PBEsol predicts that Al3In5Ga2As10 (Pm) has a cell volume of 507.7 Å³ and a number of atoms in the cell of 20. r2SCAN predicts that silicon dioxide (No. 122) has a cell volume (12 atoms) of 179.3 Å³ and a volume per atom of 14.94 Å³. PET-MAD-S 1.6 (machine-learned potential) predicts that scandium monogermanide (No. 62) has a cell volume (8 atoms) of 152.6 Å³. r2SCAN+SOC gives LaGa2Al4 (Cmmm) a cell volume (Z = 2) of 268.9 Å³ and a volume per atom of 19.21 Å³. PET-OMAD-S (machine-learned potential) predicts that NbZn2Al (P4/mmm) has a cell volume of 59.23 Å³, a number of atoms in the cell of 4 and a volume per atom of 14.81 Å³. LDA gives CdPd₃ (No. 221) a cell volume (Z = 1) of 59.85 Å³. r2SCAN predicts that C₃Ga₂Ge₄Ti₄V₂ (No. 15) has a cell volume (60 atoms) of 835.2 Å³ and a volume per atom of 13.92 Å³. PBEsol gives cobalt sesquiselenide (No. 11) a cell volume of 162.3 Å³, a number of formula units Z of 2 and a volume per atom of 16.23 Å³. r2SCAN predicts that F₆HoKRb₂ (No. 14) has a cell volume (Z = 2) of 391.8 Å³ and a volume per atom of 19.59 Å³. r2SCAN gives Ba5La3Ga4O16 (P1) a cell volume (28 atoms) of 443.5 Å³ and a volume per atom of 15.84 Å³. r2SCAN predicts that Bi2O2Te (I4/mmm) has a cell volume of 203.9 Å³ and a number of formula units Z of 2. r2SCAN+rVV10 gives Br₆LiNa₂Np (No. 146) a cell volume (hexagonal axes) of 882.6 Å³ and a number of formula units Z of 3. r2SCAN gives O₆ScTi₂V (No. 146) a cell volume (hexagonal axes, Z = 3) of 323.7 Å³. PET-OMat-S (machine-learned potential) predicts that CrHf₂Rh (No. 123) has a cell volume of 67.81 Å³ and a number of formula units Z of 1. LDA predicts that lonsdaleite (C) (P63/mmc) has a cell volume of 22.20 Å³ and a number of atoms in the cell of 4. PET-OMAD-S+D3(BJ) (machine-learned potential) gives BBrH₅N (No. 36) a cell volume of 321.5 Å³, a number of formula units Z of 4 and a volume per atom of 10.05 Å³. r2SCAN gives NaAlHf2O6 (R3) a cell volume (hexagonal axes) of 343.7 Å³ and a number of formula units Z of 3. PET-OMAD-S (machine-learned potential) predicts that AuBaBi (No. 194) has a cell volume of 190.7 Å³ and a number of formula units Z of 2. HISS predicts that Ba₂Cu₂HfSe₅ (No. 12) has a cell volume of 506.2 Å³ and a number of formula units Z of 2. HSE06+D3 predicts that Y2C electride (R-3m) has a cell volume (hexagonal axes) of 198.0 Å³, a number of formula units Z of 3 and a volume per atom of 22.00 Å³. r2SCAN predicts that Ta₃VW₂ (No. 123) has a cell volume of 98.89 Å³, a number of atoms in the cell of 6 and a volume per atom of 16.48 Å³. r2SCAN predicts that GaScSiZn (No. 47) has a cell volume of 63.96 Å³ and a number of atoms in the cell of 4. SevenNet-0 (machine-learned potential) predicts that GeSi (No. 156) has a cell volume of 176.0 Å³, a number of formula units Z of 4 and a volume per atom of 22.00 Å³. MACE-MPA-0 (machine-learned potential) gives Co₄SnZr (No. 216) a cell volume (Z = 4) of 328.2 Å³ and a volume per atom of 13.67 Å³. PET-MAD-S 1.6 (machine-learned potential) predicts that SbWAs3 (R-3c) has a cell volume (hexagonal axes) of 645.1 Å³ and a number of formula units Z of 6. PBE+U predicts that Cl₆GdK₂Na (No. 225) has a cell volume (40 atoms) of 1256 Å³ and a volume per atom of 31.39 Å³. r2SCAN predicts that MgZn2Te3 (Cm) has a cell volume of 725.8 Å³ and a number of atoms in the cell of 24. r2SCAN+SOC gives CaSrF2 (C2/m) a cell volume of 178.6 Å³ and a number of formula units Z of 2. r2SCAN predicts that SSb₂Se₂ (No. 166) has a cell volume (hexagonal axes) of 408.4 Å³, a number of atoms in the cell of 15 and a volume per atom of 27.23 Å³. r2SCAN+rVV10 predicts that germanium oxide (No. 140) has a cell volume of 159.6 Å³, a number of formula units Z of 4 and a volume per atom of 13.30 Å³. r2SCAN gives OsPd₁₅Se₃₂ (No. 2) a cell volume (Z = 1) of 993.6 Å³. PBEsol predicts that CN₃Nb₂Zr₂ (No. 160) has a cell volume (hexagonal axes, 24 atoms) of 271.1 Å³.